formula & symmetry & method & σ_abs/V for a small spherical nanoparticle in water at λ = 400–700 nm [μm²/μm³] & σ_abs/V for a small spherical nanoparticle in water at λ = 700–1350 nm [μm²/μm³] \\
\hline
Ca2In & Pnma & r2SCAN & 30 & 6.0 \\
Hf₂ZrPd₉ & P4/mmm & r2SCAN & 6.1 & 1.5 \\
GaZr₂Te₄ & P2/m & r²SCAN+rVV10 & 13 & 6.0 \\
La₂Rh₂Ga & Immm & r2SCAN & 14 & 5.7 \\
ZrTiRh & Imma & r2SCAN & 12 & 3.7 \\
Ca2Ir3CuSi4 & P-4m2 & r2SCAN & 27 & 3.6 \\
BaAg₂Sn₂ & C2/m & r2SCAN & 19 & 10 \\
SrIr₃Ge₂ & P6/mmm & r2SCAN & 22 & 3.9 \\
Sr3Tl2Pb & Cmmm & r2SCAN & 34 & 4.6 \\
Sr₂Ca₂In₂N & I4₁/amd & r2SCAN & 18 & 4.0 \\
Ca₂Ir₂Sn₃ & C2/m & r2SCAN & 15 & 7.2 \\
Ta2VB2 & P4/mbm & r2SCAN & 12 & 4.9 \\
La6CP2S3 & C2/m & r²SCAN+rVV10 & 9.3 & 18 \\
Li₂Mg₈Ni & C2/m & r2SCAN & 9.6 & 3.8 \\
Hf5Co2Ir & I4/mcm & r2SCAN & 13 & 4.4 \\
La₂ScHfP₄ & P2/m & r2SCAN & 11 & 6.7 \\